* hexagonal V3BiAg2S6 (P-62m): r2SCAN states at Fermi level with spin-orbit coupling 0.42 per eV per atom
* monoclinic Ba4SI4 (C2/m): r2SCAN+rVV10 states at Fermi level with spin-orbit coupling 0.52 per eV per atom
* tetragonal Ga2PtTi (P4/mmm): r2SCAN states at Fermi level with spin-orbit coupling 0.46 per eV per atom
* Ba3Pt4Zn2In2 (P-3m1): r2SCAN states at Fermi level with spin-orbit coupling 0.39 per eV per atom
* Na3Pt9B5 (Cmcm): r2SCAN states at Fermi level with spin-orbit coupling 0.13 per eV per atom, cohesive energy with spin-orbit coupling 5.19 eV/atom
* rhombohedral PbAg6F12 (R-3): r2SCAN states at Fermi level with spin-orbit coupling 0.42 per eV per atom
* orthorhombic Rh5Ta2Ti (Pbam): r2SCAN states at Fermi level with spin-orbit coupling 0.71 per eV per atom, cohesive energy with spin-orbit coupling 6.42 eV/atom
* Nb2PtSe4S2 (C2/m): r2SCAN+rVV10 states at Fermi level with spin-orbit coupling 0.15 per eV per atom
* hexagonal Ta2Hf (P63/mmc): r2SCAN states at Fermi level with spin-orbit coupling 1.59 per eV per atom, cohesive energy with spin-orbit coupling 6.95 eV/atom
* tetragonal Ti2Am2SrO7 (I4/mmm): r2SCAN+U states at Fermi level with spin-orbit coupling 0.35 per eV per atom
* tetragonal Ga6IrCa (P4/mmm): r2SCAN states at Fermi level with spin-orbit coupling 0.31 per eV per atom
* monoclinic InHfSc2 (P21/m): r2SCAN states at Fermi level with spin-orbit coupling 0.55 per eV per atom
* rhombohedral Mn20W3C6 (R-3m): r2SCAN states at Fermi level with spin-orbit coupling 0.61 per eV per atom, cohesive energy with spin-orbit coupling 4.50 eV/atom
* orthorhombic InAgPoSe (I212121): r2SCAN+rVV10 states at Fermi level with spin-orbit coupling 0.002 per eV per atom
* hexagonal Nb3IrTe6 (P6322): r2SCAN states at Fermi level with spin-orbit coupling 0.51 per eV per atom
* tetragonal PtYAsO (P4/nmm): r2SCAN states at Fermi level with spin-orbit coupling 0.36 per eV per atom